crystal, space group, system, functional, remark, result
Pu2SbTe, P4/mmm, -, r2SCAN+rVV10, -, states at the Fermi level per eV per atom of its element (Pu 6d) 0.26; states at the Fermi level per eV per atom of its element (Pu 5f) 2.55; states at the Fermi level per eV per atom of its element (Sb 5s) 0.004; states at the Fermi level per eV per atom of its element (Sb 5p) 0.13; states at the Fermi level per eV per atom of its element (Te 5s) 0.003; states at the Fermi level per eV per atom of its element (Te 5p) 0.042
RaZnAsF, P4/nmm, for T = 300 K, r²SCAN, -, lattice thermal conductivity (a) 3.9 W/(m K); lattice thermal conductivity (b) 3.9 W/(m K); lattice thermal conductivity (c) 2.5 W/(m K)
Ba0.5Ca0.5SnO3/KTa0.75Sb0.25O3 on KTa0.75Sb0.25O3(001), -, -, a dielectric-dependent hybrid + SOC, -, hole barrier from the first layer into the second -0.327 eV; calculated first layer's gap 4.237 eV; calculated second layer's gap 4.124 eV
Y₂MgInN, P4/mmm, -, r²SCAN, -, interband ε2 (0.5 eV) 26; interband ε2 (0.75 eV) 24; interband ε2 (1 eV) 17; interband ε2 (1.25 eV) 16; interband ε2 (1.5 eV) 14; interband ε2 (2 eV) 14
Nb₄FeP, P4/mcc, "(110) facet, half a plane of Nb termination above Nb", r²SCAN, -, work function 3.52 eV
BaMg5Hg2, Immm, -, OFR2, doubtful: it includes the strain energy of another functional's geometry, energy of formation -0.27 eV/atom
ordered TiIn₀.₈Al₀.₂, P4/mmm, -, r²SCAN, -, elastic constant (C11) 193 GPa; elastic constant (C12) 53.3 GPa; elastic constant (C13) 65.8 GPa; elastic constant (C33) 152 GPa; elastic constant (C44) 81.9 GPa; elastic constant (C66) 39.3 GPa
"SrTiO₃/Y₀.₅Bi₀.₅GaO₃ heterostructure, coherently strained to (001)-oriented Y₀.₅Bi₀.₅GaO₃", -, -, a dielectric-dependent hybrid + SOC, -, hole barrier from the first layer into the second -0.780 eV; calculated first layer's gap 3.585 eV; calculated second layer's gap 4.293 eV
Pr₂Pt₂In, P4/mbm, -, r²SCAN, -, mean Bader charge (Pr) 1.57 e; mean Bader charge (Pt) -1.46 e; mean Bader charge (In) -0.22 e
Li₂SeO₄·H₂O, P2₁, -, r²SCAN, -, electronic permittivity 2.35; ionic permittivity 2.73; refractive index 1.53; birefringence 0.038; reflectance below the gap 0.044; electronic polarisability 8.26 Å³ per formula unit
Mg₂Au₄ZnAl, R-3m, -, r²SCAN, -, reflectance (450 nm) 84 %; reflectance (550 nm) 82 %; reflectance (633 nm) 74 %; reflectance (650 nm) 73 %
Rb2NaIrCl6, I4/m, -, r²SCAN, -, volume 26.1 Å³/atom
beta″-MgAl₃, -, -, r²SCAN, -, density 2.53 g/cm³; energy above competing phases 18 meV/atom; cohesive energy 3.11 eV/atom; states at Fermi level 0.33 per eV per atom
Sc4RhNi2Zn, R-3m, "Cd substituting for Zn, 1 in 4", GGA-PBEsol, -, density of states within about 0.4 eV of the Fermi level 0.686 states/eV per atom
BiInTe₃, P2₁/m, -, HSE06 + SOC, -, "undoped Seebeck coefficient (best conducting, 300 K) -482 μV/K; undoped Seebeck coefficient (best conducting, 600 K) -308 μV/K; undoped Seebeck coefficient (best conducting, 900 K) -212 μV/K; undoped Seebeck coefficient (second, 300 K) 260 μV/K; undoped Seebeck coefficient (second, 600 K) 145 μV/K; undoped Seebeck coefficient (second, 900 K) 95 μV/K"
La₅Zn₂Bi, I4/mcm, -, r²SCAN, -, magnetisation 0.028 T; spin polarisation at Fermi level -19 %
TiNbZnIn, Pmmm, -, r²SCAN, "metallic, and in good metals electrons carry most of the heat", bulk over shear modulus 2.07; longitudinal sound speed 5.24 km/s; transverse sound speed 2.84 km/s; mean sound speed 3.17 km/s; Debye temperature 365 K; minimum lattice thermal conductivity 0.91 W/(m K)
Sc4MgZn5, P4/mmm, -, r²SCAN, -, permittivity at 633 nm (ε1) -3.0; permittivity at 633 nm (ε2) 19
Zn₂Si₂AsP₃, C2, holmium atom occupying a zinc lattice site, HSE, 4f levels left out, transition level above valence band (+1/0) 1.82 eV; transition level below conduction band (+1/0) 0.08 eV
MgAl2SiN4, I-42m, -, r²SCAN, -, quadrupole coupling size (Al) 2.58 MHz; highest NQR line (Al) 0.775 MHz; field gradient Vzz (Si) -1.18 ×10²¹ V/m²; field gradient's asymmetry (Si) 0.00; field gradient Vzz (N) -2.07 ×10²¹ V/m²; field gradient's asymmetry (N) 0.55
gallium arsenide, -, "carbon atom occupying an arsenic lattice site, under the most favorable growth conditions for the defect", r2SCAN with HSE06 band edges, -, formation energy with Fermi level in mid gap 1.49 eV
AlAsO3, R-3, neutral Al vacancy, r²SCAN, -, change of the net moment by a vacancy 1 μB
La₂Ir₃RhSi₄, C222, "indium atom occupying a silicon lattice site (next to 4 Ir and 1 Si), site fraction 1/12", rMGGAC, -, density of states within about 0.4 eV of the Fermi level 0.383 states/eV per atom
SrYRh2In4, Amm2, -, r²SCAN, -, absorption of a small sphere in water (400 to 700 nm) 18 μm²/μm³; absorption of a small sphere in water (700 to 1350 nm) 6.7 μm²/μm³
film of hexagonal NbSi₂(10-10) on rhombohedral CdCl₂(0001), -, -, r2SCAN+rVV10, this method failed a lab check: work of separation, work of separation 0.66 J/m²
strontium titanate, R-3c, chlorine atom occupying an oxygen lattice site, HSE, "By its imaginary polar vibration the perfect crystal would distort at 0 K, and these numbers are for the undistorted form", transition level above valence band (+1/0) 3.40 eV; transition level below conduction band (+1/0) 0.00 eV
BaRh2Si9, C2/c, "(010) surface, ending in half a plane of Si over Ba, from the bulk band edges", r²SCAN, -, surface electron affinity 4.35 eV
ordered WSe₀.₅S₁.₅, Pm, "nitrogen atom occupying a sulfur lattice site, Wyckoff position 1b at (0.33, 0.5, 0.24), most favourable chemical potential limit for the defect", r2SCAN+rVV10 with HSE06 band edges, -, formation energy with Fermi level at valence band top (charge 0) 1.44 eV; formation energy with Fermi level at valence band top (charge -1) 1.53 eV
Sr2Au4Sn3Ge, P-4m2, -, r²SCAN, -, states at the Fermi level per eV per atom of its element (Sr 4d) 0.34; states at the Fermi level per eV per atom of its element (Au 5d) 0.10; states at the Fermi level per eV per atom of its element (Sn 5s) 0.051; states at the Fermi level per eV per atom of its element (Sn 5p) 0.50; states at the Fermi level per eV per atom of its element (Ge 4s) 0.094; states at the Fermi level per eV per atom of its element (Ge 4p) 0.39
ScZr3In4, P4/mmm, -, r²SCAN, -, mean Bader basin volume (Sc) 13.9 Å³; mean Bader basin volume (Zr) 18.5 Å³; mean Bader basin volume (In) 26.7 Å³
Nb₆Mo₅Rh, Immm, -, r²SCAN, -, interband ε2 (0.5 eV) 123; interband ε2 (0.75 eV) 70; interband ε2 (1 eV) 48; interband ε2 (1.25 eV) 43; interband ε2 (1.5 eV) 43; interband ε2 (2 eV) 30
Mg₄B₂S₆O₂₅, P-3, -, r²SCAN, -, rms displacement along one axis at 0 K (Mg) 0.052 Å; rms displacement along one axis at 0 K (B) 0.052 Å; rms displacement along one axis at 0 K (S) 0.040 Å; rms displacement along one axis at 0 K (O) 0.060 Å